Computed values

Compound & Symmetry & Functional & ρλ figure of merit along the worst transport axis [×10⁻¹⁶ Ω m²] \\
\hline
Au4Ag4Pd3 & Amm2, No. 38 & DFT (r2SCAN) & 18.1 \\